formula	symmetry	method	mean longitudinal optical phonon energy [meV]
La2Sn2O7	Fd-3m	r²SCAN	62
monoclinic Sr2BiSbO6	#12	r²SCAN	56